compound  symmetry  theory  result
Zr2MnYN4  R3m, No. 160  r²SCAN  cell volume (hexagonal axes) 307.9 Å³; number of atoms in the cell 24
antimony telluroiodide  C2/m, No. 12  GGA-PBE  cell volume 477.1 Å³; number of formula units Z 4; volume per atom 39.76 Å³
AlGaPtSc  C2/m, No. 12  r²SCAN  cell volume (Z = 4) 273.0 Å³; volume per atom 17.06 Å³
BaSi2Te5  Fd-3m, No. 227  r²SCAN  cell volume (Z = 16) 4790 Å³